Calculated properties

Task: estimate the r2SCAN+rVV10 with HSE06 band edges result for S-site Cl in orthorhombic As1 Au1 S1 (#29).
Answer: (+/0) level relative to the valence band maximum 0.52 eV, (+/0) level's depth below the conduction band minimum 0.32 eV, (0/-) level relative to the valence band maximum 0.60 eV and (0/-) level's depth below the conduction band minimum 0.24 eV

Q: What does r2SCAN with HSE06 band edges give for an As vacancy in tetragonal As2 Be1 Ge1 (#122)?
A: The (+/0) level relative to the valence band maximum is 0.12 eV, the (+/0) level's depth below the conduction band minimum is 1.18 eV, the (0/-) level relative to the valence band maximum is 0.58 eV and the (0/-) level's depth below the conduction band minimum is 0.72 eV.

Q: What does r2SCAN with HSE06 band edges give for a S-on-Zn antisite defect in cubic N12 P6 S1 Zn4 (#217)?
A: The (3+/2+) level relative to the valence band maximum is 0.11 eV, the (3+/2+) level's depth below the conduction band minimum is 5.71 eV, the (2+/+) level relative to the valence band maximum is 0.86 eV, the (2+/+) level's depth below the conduction band minimum is 4.96 eV, the (+/0) level relative to the valence band maximum is 1.65 eV and the (+/0) level's depth below the conduction band minimum is 4.17 eV.

Task: estimate the HSE result for a H interstitial in triclinic Ba1 F2 O7 Si2 Y2 (#2).
Answer: (+/-) level relative to the valence band maximum 4.21 eV and (+/-) level's depth below the conduction band minimum 2.72 eV

Task: estimate the DD-RSH-CAM result for Cd-site Li in monoclinic As1 Cd1 Ge1 P1 (#9).
Answer: (0/-) level relative to the valence band maximum 0.01 eV and (0/-) level's depth below the conduction band minimum 1.07 eV

Q: What does HSE give for an As-on-Al antisite defect in cubic Al4 As3 Sb1 (#215)?
A: The (2+/+) level relative to the valence band maximum is 0.48 eV, the (2+/+) level's depth below the conduction band minimum is 0.87 eV, the (+/0) level relative to the valence band maximum is 0.89 eV and the (+/0) level's depth below the conduction band minimum is 0.47 eV.

Task: estimate the r2SCAN with HSE06 band edges result for Zn-site Li in monoclinic ZnWO<sub>4</sub>.
Answer: (0/-) level relative to the valence band maximum 0.65 eV and (0/-) level's depth below the conduction band minimum 3.73 eV

Task: estimate the r²SCAN result for a N–Si defect pair (N<sub>i</sub>–Si<sub>Hf</sub>) in m-HfO<sub>2</sub> (remark: the host may rearrange around Si_Hf–N_i(-3)).
Answer: (-/3-) level relative to the valence band maximum 2.79 eV

Q: What does r²SCAN give for a vacancy–As defect pair (V<sub>Ge</sub>–As<sub>Si</sub>) in zinc-blende SiGe (modeled as an ordered alloy) (remark: As_Si–v_Ge(0) can rearrange into a lower defect; As_Si–v_Ge(-1) can rearrange into a lower defect)?
A: The (0/-) level relative to the valence band maximum is 0.25 eV.

Q: What does r2SCAN with HSE06 band edges give for an Ir vacancy in monoclinic iridium silicide Ir<sub>3</sub>Si<sub>5</sub> (#14) (atomic position 4e: 0.05, 0.25, 0.26) (remark: further charges may be stable)?
A: The (0/-) level relative to the valence band maximum is 0.01 eV, the (0/-) level's depth below the conduction band minimum is 1.49 eV, the (-/3-) level relative to the valence band maximum is 1.20 eV and the (-/3-) level's depth below the conduction band minimum is 0.30 eV.

Q: What does DD-RSH-CAM give for a W interstitial in rhombohedral lead zirconium titanium oxide Pb<sub>2</sub>ZrTiO<sub>6</sub> (#160) (remark: further charges may be stable)?
A: The (0/-) level relative to the valence band maximum is 3.62 eV, the (0/-) level's depth below the conduction band minimum is 0.73 eV, the (-/2-) level relative to the valence band maximum is 3.76 eV and the (-/2-) level's depth below the conduction band minimum is 0.59 eV.

Q: What does r2SCAN+rVV10 with HSE06 band edges give for Pb vacancy in rock-salt PbTe (Fm-3m) (remark: further charges may be stable)?
A: The (2+/2-) level relative to the valence band maximum is 0.08 eV and the (2+/2-) level's depth below the conduction band minimum is 1.06 eV.

Q: What does r2SCAN with HSE06 band edges give for N on O's site in SbO(AsO4) (P212121) (site 4a at 0.19 0.02 0.81) (remark: further charges may be stable)?
A: The (0/-) level relative to the valence band maximum is 2.71 eV and the (0/-) level's depth below the conduction band minimum is 1.26 eV.

Q: What does HSE give for Gd on Mg's site in Mg2NF (I41/amd) (remark: further charges may be stable; 4f levels left out)?
A: The (+/0) level relative to the valence band maximum is 3.56 eV and the (+/0) level's depth below the conduction band minimum is 0.04 eV.

Task: estimate the HSE result for Mg-site Cr in tetragonal magnesium indium aluminum telluride MgInAlTe<sub>4</sub> (#82).
Answer: (+/0) level relative to the valence band maximum 0.16 eV, (+/0) level's depth below the conduction band minimum 2.02 eV, (0/-) level relative to the valence band maximum 1.44 eV and (0/-) level's depth below the conduction band minimum 0.74 eV

Task: estimate the PBE0 result for a Ca–Al defect pair (Ca<sub>Zr</sub>–Al<sub>Zr</sub>) in baddeleyite (ZrO<sub>2</sub>) (remark: the host may rearrange around Al_Zr–Ca_Zr(0); the host may rearrange around Al_Zr–Ca_Zr(-1)).
Answer: (0/-) level relative to the valence band maximum 1.23 eV